Within DFT (r2SCAN), α-Co₂Si is found to have a saturation magnetization of 0.57 T and a spin polarization P at the Fermi energy of -29 %.
Within r²SCAN + SOC, electrons in LuBiO4 (P2/c) (remark: The undoped crystal's own electrons and holes change the coefficient by 10 μV/K or more up to 10¹⁸ per cm³ at 900 K, and the second set's often at heavier doping and lower temperature too. Those values hang on the gap, and on giving electrons and holes the same relaxation time. r2SCAN usually makes a gap too narrow. HSE06 gives these bands a gap of 2.06 eV) is found to have a S (600 K, doping 1e+18 cm⁻³) of -442 μV K⁻¹, a S (600 K, doping 1e+19 cm⁻³) of -249 μV K⁻¹ and a S (600 K, doping 1e+20 cm⁻³) of -96 μV K⁻¹.
Within r²SCAN+rVV10, FeNb4Te4 (Pbam) is found to have a saturation magnetization of 0.10 T and a spin polarization P at the Fermi energy of 51 %.
hexagonal AsKNaRb (P6₃mc, no. 186) was studied in PET-OMAD-S (machine-learned potential), where its single-crystal elastic constant C44 equals 9.00 GPa, its VRH Poisson's ratio equals 0.228, its longitudinal sound velocity vl (polycrystalline) equals 3.225 km/s, its polycrystalline shear wave velocity equals 1.915 km/s and its Debye temperature from elastic wave velocities equals 195.7 K.
tetragonal AgCu₄Sb₃Sr₂ (P-4m2, no. 115) was studied in DFT (r2SCAN), where its lightness (L*) equals 71, its a* coordinate in CIELAB color space equals 8, its CIELAB b* equals -3 and its chroma C* equals 8.
a-Se₀.₇Ge₀.₃ was studied in r²SCAN+rVV10 (remark: a learned potential made the glass), where its average Born effective charge of Ge equals 2.36 e and its average Born effective charge of Se equals -1.01 e.
Within HSE06 + SOC, the junction between GaAs₁₋ₓPₓ (x = 0.0625) and In₀.₄₃₇₅Al₀.₄₃₇₅Ga₀.₁₂₅P, coherently strained to (001)-oriented GaAs is found to have a barrier height for holes going from GaAs₀.₉₃₇₅P₀.₀₆₂₅ to In₀.₄₃₇₅Al₀.₄₃₇₅Ga₀.₁₂₅P of 0.703 eV, a calculated energy gap of GaAs₀.₉₃₇₅P₀.₀₆₂₅ of 1.354 eV and a calculated energy gap of In₀.₄₃₇₅Al₀.₄₃₇₅Ga₀.₁₂₅P of 2.164 eV.
Within DFT (r2SCAN), rhombohedral AgRh₂Sn₄ (R-3m, no. 166) is found to have an elastic stiffness C11 of 132 GPa, an elastic stiffness C12 of 82.9 GPa, an elastic stiffness C13 of 67.5 GPa, an elastic stiffness C33 of 177 GPa, an elastic stiffness C44 of 36.5 GPa and an elastic stiffness C14 of -3.9 GPa.